Simulation summary

crystal & space group & method & remark & result \\
\hline
K$_2$AuBrCl$_3$ & Amm2, no. 38 & MACE-MPA-0 (machine-learned potential) & - & volume of the unit cell 461.4 Å³; number of formula units Z 2; volume per atom 32.96 Å³ \\
Sr2SiO4 & I4/mmm & LDA & - & volume of the unit cell 162.4 Å³; number of atoms in the cell 14 \\
HfTiGe & Ima2, no. 46 & HSE06 & - & volume of the unit cell (Z = 4) 212.8 Å³ \\
Ti$_3$V$_2$C$_5$ & C2/m, no. 12 & HSEsol & - & volume of the unit cell 184.6 Å³; number of formula units Z 2 \\
TaRuIrAl & Pmmm, no. 47 & SCAN+rVV10 & - & volume of the unit cell (4 atoms) 57.85 Å³ \\
KAu & Pm$\bar{3}$m, no. 221 & AM05 & - & volume of the unit cell 58.79 Å³; number of formula units Z 1 \\
YPd$_7$Te$_2$ & I4/mmm, no. 139 & r2SCAN & - & volume of the unit cell (20 atoms) 376.6 Å³; volume per atom 18.83 Å³ \\
SnSiO$_4$ & Cmmm, no. 65 & PBE & - & volume of the unit cell 122.6 Å³; number of formula units Z 2; volume per atom 10.22 Å³ \\
YPd$_2$Cd & Fm$\bar{3}$m, no. 225 & r2SCAN & - & volume of the unit cell 305.3 Å³; number of formula units Z 4 \\
ZrWSe$_2$Te$_2$ & P$\bar{3}$m1, no. 164 & r2SCAN+rVV10 & - & volume of the unit cell 150.8 Å³; number of formula units Z 1; volume per atom 25.13 Å³ \\
Sr$_2$CoZnO$_2$Se$_2$ & P3m1, no. 156 & r2SCAN & not the ground state & volume of the unit cell (Z = 1) 163.1 Å³; volume per atom 20.38 Å³ \\
CuMgP$_2$O$_7$ & P$\bar{1}$, no. 2 & r2SCAN+U & - & volume of the unit cell (Z = 2) 235.6 Å³ \\
Cs$_3$Rb$_2$KAs$_2$ & P3m1, no. 156 & r2SCAN+rVV10 & - & volume of the unit cell 347.9 Å³; number of formula units Z 1 \\
Sr$_3$YScAs$_4$ & Cmc2$_1$, no. 36 & r2SCAN & - & volume of the unit cell (108 atoms) 3147 Å³ \\
SrCd & Pm-3m & revPBE & - & volume of the unit cell 70.53 Å³; number of formula units Z 1 \\
SrYNO & P4/mmm & TM & - & volume of the unit cell (Z = 1) 63.42 Å³ \\